Simulation summary

1. orthorhombic Mn2B (Fddd): r²SCAN (remark: may be too low, without LO-TO splitting) maximum phonon frequency 634 1/cm